First-principles data

| Compound | Symmetry | Functional | Result |
|---|---|---|---|
| SrPd4Zn8 | I4/mmm | r2SCAN | mean Bader atomic volume of strontium 17.5 Å³; mean Bader atomic volume of palladium 18.8 Å³; mean Bader atomic volume of zinc 14.7 Å³ |
| Cu3InS6 | Cmmm | LDA | near-Fermi-level density of states (DOS, window half-width ≈ 0.2 eV) 0.694 states/eV per atom |